Calculated properties

At the r2SCAN level, tetragonal GaNi2Sc3 (P4/mmm, no. 123) shows a formation energy relative to the convex hull of 23 meV/atom, a cohesion energy of 4.57 eV/atom, a N(E_F) of 0.63 per eV per atom, a Sommerfeld parameter γ from the bare DOS at E_F of 8.82 mJ/(mol K²) and a density ρ of 5.36 g/cc.